Simulation summary

Ti₂Pt₂GaSb (#122)
functional: r2SCAN
constant-volume heat capacity at 50 K: 37.8 J/(mol K)
constant-volume heat capacity at 100 K: 90.6 J/(mol K)
constant-volume heat capacity at 200 K: 129.6 J/(mol K)
constant-volume heat capacity at 298 K: 139.8 J/(mol K)
constant-volume heat capacity at 600 K: 147.0 J/(mol K)
constant-volume heat capacity at 1000 K: 148.8 J/(mol K)

CuBe₃AlO₅ (#160)
functional: r2SCAN, harmonic, at constant volume
isochoric heat capacity at 298 K from r2SCAN harmonic lattice dynamics: 146 J/(mol K)

Ti₆O (#162)
functional: PBEsol+DMFT
Sommerfeld constant: 13.006 mJ/(mol K²)

Rb2GeI2Cl2 (Cmcm)
functional: a learned potential, harmonic, on a structure that the potential relaxed and DFT didn't
ω_upper/ω_lower of the lowest phonon gap (MLIP, 1 if none): 1
vibrational zero-point energy calculated with a machine learning force field: 16.9 meV/atom
vibrational entropy at 298 K from a machine-learning potential: 355.6 J/(mol K)